Formula; Symmetry; Theory; Result
InAl3(BO3)4; R32, #155; r2SCAN; net magnetic moment μ 0.00 Bohr magnetons per atom
PdCuSn2; P-3m1, #164; r2SCAN; lowest q = 0 optical phonon frequency ν_opt (minus sign if imaginary) 116.4 cm^-1
LiBeAs; P4/nmm, #129; PBE0@PBE; theoretical minimum vertical band gap 2.608 eV
Mn2O3(OH); C2/m, #12; r²SCAN+U; "volumetric mass density 4.03 g/cm^3; E_hull (compound itself excluded from the hull) 28 meV/atom"
chalcopyrite silver indium telluride; -; r²SCAN+rVV10; harmonic mean of the directional hole effective masses 0.147 m0
MnVF4; P2_1/c, #14; r²SCAN+U; "volumetric mass density 3.92 g/cm^3; E_hull (compound itself excluded from the hull) 2 meV/atom"
ZnMn3O4; P3m1, #156; r²SCAN+U; theoretical smallest direct band-gap energy Eg,dir 0.74 eV
matlockite-type barium hydride chloride; -; r²SCAN+rVV10; "maximum zone-center phonon frequency without the nonanalytic correction 910 cm^-1; position of the strongest IR band 747 cm^-1; ratio of strongest-line to total infrared intensity (I_max/I_tot) 65 %; integrated molar absorption coefficient of the strongest IR line 2156 km/mol per formula unit; volume-normalized sum of all IR mode intensities 48.01 km/mol per Å³"